Simulation summary

Calculations on monoclinic Na2SnMg2Te4 (C2/m) with DFT (LDA) (remark: doubtful) yield a harmonic average of the effective mass of holes over crystal directions of 0.421 m₀. With DFT-PBEsol, we obtain for a nanosheet of AlSe (biaxially strained in plane by -2%) (remark: without LO-TO splitting) a highest-frequency Γ mode without LO–TO splitting of 466 cm-1.